First-principles data

compound  functional  remark  thermopower S at T = 300 K [μV/K]
amorphous Cu57Ta37Zr6  r²SCAN  a learned potential made the glass; the alloy has partly unmixed; not converged  2.9
amorphous Mo52Ta26Ti22 alloy  r²SCAN  a learned potential made the glass; some cells are partly ordered; not converged  2.1
amorphous Cu43Ni16Zr11B30 alloy  r²SCAN  a learned potential made the glass; not converged  0.5
amorphous Cu75Y25  r²SCAN  a learned potential made the glass; not converged  3.1